First-principles data

With r2SCAN, we obtain for La2Pt6Al (P-3m1) an EFG asymmetry parameter η at the La site of 0.00, an Al-site V_zz of -2.56 ×10²¹ V/m² and an EFG asymmetry parameter η at the Al site of 0.00.

Calculations on cubic MgMn3F8 (Pm-3m, No. 221) with r2SCAN+U yield an EFG asymmetry parameter η at the F site of 0.48.

Calculations on tetragonal Pu2TcPt3Si4 (P-4m2, No. 115) with r2SCAN yield an EFG asymmetry parameter η at the Tc site of 0.00.

Calculations on tetragonal La2RhIrB2N2 (P-4m2, No. 115) with r2SCAN yield an EFG asymmetry parameter η at the B site of 0.15, a N-site V_zz of -0.85 ×10²¹ V/m² and an EFG asymmetry parameter η at the N site of 0.35.

With r2SCAN, we obtain for tetragonal NiRhPdPt (I-4m2, No. 119) an EFG asymmetry parameter η at the Pd site of 0.00.

Calculations on tetragonal LaCeHgO2 (I4mm, No. 107) with r2SCAN yield an EFG asymmetry parameter η at the La site of 0.00 and an EFG asymmetry parameter η at the O site of 0.64.

With r2SCAN+rVV10, we obtain for Cs4SrCa3Br12 (Im-3m) an EFG asymmetry parameter η at the Ca site of 0.00, an unsigned quadrupole coupling constant (QCC) of Ca of 0.838 MHz and a maximum calcium nuclear quadrupole resonance (NQR) frequency of 0.180 MHz.

With r2SCAN, we obtain for the Mössbauer hyperfine parameters of 99Ru in hexagonal Ba3EuRu2O9 (P63/mmc, No. 194) an EFG asymmetry parameter η at the Ru site of 0.00.